DFT results

[DFT-HSE06] HfZrO₄ (Pc, No. 7), Sc(Hf)–Ta(Hf) center, ordered alloy structure (remark: the host may rearrange around Sc_Hf(+1)): association energy (Fermi level at the host's own trapped hole's level, energy cost of separating the pair) = -0.09 eV
[DFT-HSE06] rutile GeO₂ (P4₂/mnm, No. 136), Vac(Ge)–Vac(O) center (remark: the host may rearrange around v_Ge–v_O(+1); v_Ge–v_O can rearrange into a lower defect; the host may rearrange around v_Ge(-1); v_Ge can rearrange into a lower defect): association energy (Vac(Ge)⁻ + Vac(O)²⁺ -> (Vac(Ge)-Vac(O))⁺, energy cost of separating the pair) = 3.04 eV
[DFT-HSE06] Si, Bi(Si)–Cᵢ center (remark: the host may rearrange around Bi_Si–C_i(-1)): association energy (Fermi level at the conduction band minimum, energy cost of separating the pair) = 1.14 eV
[PBE0] m-ZrO₂, Ge(Zr)–N(O) center (remark: the host may rearrange around N_O(+3)): association energy (Ge(Zr)⁰ + N(O)³⁺ -> (Ge(Zr)-N(O))³⁺, energy cost of separating the pair) = 2.26 eV
[DFT-r2SCAN] 4H-SiC, vanadium replacing Si paired with a Si vacancy (remark: V_Si–v_Si(+1) can rearrange into a lower defect; V_Si–v_Si can rearrange into a lower defect; v_Si can rearrange into a lower defect): association energy (V(Si)⁺ + Vac(Si)⁰ -> (V(Si)-Vac(Si))⁺, energy cost of separating the pair) = 0.03 eV
[DFT-HSE06] o-HfO₂ (Pca2₁, No. 29), Al(Hf)–Ta(Hf) center: association energy (Fermi level in the middle of the gap, energy cost of separating the pair) = 0.41 eV, association energy (neutral pair from neutral constituents, energy cost of separating the pair) = 4.06 eV
[DFT-HSE06] InGaZnO₄ (P2/m, No. 10), Zn(Ga)–Vac(In) center, ordered alloy structure (remark: Zn_Ga–v_In(+1) can rearrange into a lower defect; the host may rearrange around Zn_Ga–v_In(+1); a lower state of Zn_Ga–v_In(+1) may be missing; Zn_Ga–v_In can rearrange into a lower defect; the host may rearrange around v_In(0)): association energy (Fermi level at the valence band maximum, energy cost of separating the pair) = 1.10 eV
[DFT-HSE06] wurtzite GaN (P63mc), Cd on Ga's site next to interstitial Be: association energy (Fermi level at the valence band maximum, energy cost of separating the pair) = 0.91 eV, association energy (Fermi level in the middle of the gap, energy cost of separating the pair) = 1.37 eV, association energy (Fermi level at the conduction band minimum, energy cost of separating the pair) = 1.37 eV, association energy (neutral pair from neutral constituents, energy cost of separating the pair) = 4.10 eV
[PBE0] α-Al₂O₃ (R3̄c, No. 167), C(Al)–F(O) center (remark: C_Al–F_O(-4) can rearrange into a lower defect; C_Al–F_O(-4) has rearranged away from the named sites; C_Al–F_O(-4) may not be converged; C_Al–F_O can rearrange into a lower defect; the host may rearrange around C_Al(-3)): association energy (C(Al)³⁻ + F(O)⁻ -> (C(Al)-F(O))⁴⁻, energy cost of separating the pair) = 5.59 eV